Within r2SCAN+rVV10, the hafnium nitride (001)/cadmium (0001) interface is found to have a work of separation W_sep of 1.52 J/m², a work of adhesion (lesser of the work of separation and twice the metal surface energy) of 0.92 J/m², a wetting angle of 0 ° and a vertical distance across the interface of 2.96 angstrom.
the cubic nickel monoaluminide (111)/rhombohedral RbSmO2 (0001) interface was studied in r2SCAN+rVV10 (remark: this method failed a lab check: work of separation), where its work of separation W_sep equals 0.38 J/m².
Within r2SCAN+rVV10, the fcc aluminum (100)/β′-TaRu (101) interface, fit 3 is found to have a work of separation W_sep of 3.59 J/m², a shortest nearest-neighbor distance across the interface of 2.44 angstrom and a work function difference (Al minus TaRu) of -0.239 eV.
the strontium oxide (110)/platinum (111) interface was studied in r2SCAN+rVV10 (remark: this method failed a lab check: a work of adhesion's change between two substrates), where its work of separation W_sep equals 1.58 J/m², its work of adhesion (lesser of the work of separation and twice the metal surface energy) equals 1.58 J/m² and its wetting angle equals 104 °.
Within r2SCAN+rVV10, the antifluorite magnesium silicide (111)/cubic lead selenide (111) interface is found to have a work of separation W_sep of 0.86 J/m² and a shortest nearest-neighbor distance across the interface of 2.64 angstrom.
the tetragonal AlGaAs2 (112) [zincblende (110)]/tetragonal AlInP2 (100) [zincblende (110)] interface, fit 4 was studied in r2SCAN+rVV10, where its ideal work of separation equals 2.04 J/m², its distance between the closest film and substrate atoms equals 2.36 angstrom and its dipole at the interface equals -0.04 eV.
the cubic LaRu2 (111)/β-TeO3 (01-12) interface was studied in r2SCAN+rVV10 (remark: this method failed a lab check: work of separation), where its work of separation W_sep equals 4.57 J/m².
Within r2SCAN+rVV10, F-43m GaSb(110) on Pnma Ca2SiO4(100) is found to have a work of separation W_sep of 0.40 J/m², a shortest nearest-neighbor distance across the interface of 1.95 angstrom and an interfacial dipole energy of 1.56 eV.
the cubic scandium arsenide (100)/fcc copper (100) interface was studied in r2SCAN+rVV10, where its work of separation W_sep equals 2.04 J/m², its shortest nearest-neighbor distance across the interface equals 2.48 angstrom and its work function difference (ScAs minus Cu) equals -0.324 eV.
Within r2SCAN+rVV10, the cubic dysprosium dihydride (111)/monoclinic niobium pentoxide (001) interface (remark: this method failed a lab check: work of separation) is found to have a work of separation W_sep of 1.75 J/m².
Within r2SCAN+rVV10, the cubic aluminum arsenide (110)/palmierite-type strontium orthovanadate (0001) interface is found to have a work of separation W_sep of 0.751 J/m², a shortest nearest-neighbor distance across the interface of 1.79 angstrom and an interfacial dipole energy of 3.09 eV.
the cobalt monosilicide (110)/nickel monoaluminide (110) interface was studied in r2SCAN+rVV10, where its work of separation W_sep equals 2.97 J/m², its work of adhesion (lesser of the work of separation and twice the metal surface energy) equals 2.97 J/m², its wetting angle equals 61 ° and its vertical distance across the interface equals 1.56 angstrom.
the antiperovskite Na3OCl (100)/rock-salt magnesium oxide (100) interface was studied in r2SCAN+rVV10, where its work of separation W_sep equals 0.517 J/m², its shortest nearest-neighbor distance across the interface equals 2.13 angstrom and its interfacial dipole energy equals -0.407 eV.
the cubic indium antimonide (110)/trigonal lanthanum oxysulfide (01-11) interface was studied in r2SCAN+rVV10, where its work of separation W_sep equals 0.367 J/m², its shortest nearest-neighbor distance across the interface equals 2.23 angstrom and its interfacial dipole energy equals 1.17 eV.
the trigonal platinum disulfide (0001)/cubic boron arsenide (111)B interface was studied in r2SCAN+rVV10, where its work of separation W_sep equals 0.76 J/m², its shortest nearest-neighbor distance across the interface equals 1.93 angstrom and its interfacial dipole energy equals 0.32 eV.
Within r2SCAN+rVV10, Fm-3m MgO(100) on F-43m YNiSb(100) is found to have a work of separation W_sep of 0.80 J/m², a shortest nearest-neighbor distance across the interface of 1.99 angstrom and an interfacial dipole energy of -1.38 eV.
Within r2SCAN+rVV10, the orthorhombic Ru5Si3 (110)/cubic lead telluride (110) interface (remark: this method failed a lab check: work of separation) is found to have a work of separation W_sep of 2.01 J/m².
Within r2SCAN+rVV10, the monoclinic arsenic telluride (100)/rhombohedral NaRhO2 (0001) interface is found to have a work of separation W_sep of 0.529 J/m², a shortest nearest-neighbor distance across the interface of 2.96 angstrom and an interfacial dipole energy of 2.44 eV.
the tetragonal Y2BiO2 (001)/tetragonal yttrium disilicide (001) interface was studied in r2SCAN+rVV10, where its work of separation W_sep equals 2.33 J/m², its shortest nearest-neighbor distance across the interface equals 3.03 angstrom and its work function difference (Y2BiO2 minus YSi2) equals -0.65 eV.
Within r2SCAN+rVV10, the rhombohedral NaErS2 (10-14)/tetragonal lead chlorofluoride (001) interface is found to have a work of separation W_sep of 0.757 J/m², a shortest nearest-neighbor distance across the interface of 2.65 angstrom and an interfacial dipole energy of -0.670 eV.
P21/m MoTe2(001) on R-3m B6As(01-12) was studied in r2SCAN+rVV10 (remark: this method failed a lab check: work of separation), where its work of separation W_sep equals 0.55 J/m².
the rutile cobalt(II) fluoride (101)/rhombohedral molybdenum disulfide (0001) interface was studied in r2SCAN+rVV10, where its work of separation W_sep equals 0.37 J/m², its shortest nearest-neighbor distance across the interface equals 2.89 angstrom and its interfacial dipole energy equals 0.33 eV.
the δ-Ni2Si (001)/hexagonal tantalum disulfide (0001) interface was studied in r2SCAN+rVV10, where its work of separation W_sep equals 1.58 J/m², its shortest nearest-neighbor distance across the interface equals 2.10 angstrom and its work function difference (Ni2Si minus TaS2) equals -1.37 eV.
the tetragonal copper(I) sulfide (101)/tetragonal barium titanate (100) interface was studied in r2SCAN+rVV10, where its work of separation W_sep equals 0.680 J/m², its shortest nearest-neighbor distance across the interface equals 1.87 angstrom and its interfacial dipole energy equals 2.33 eV.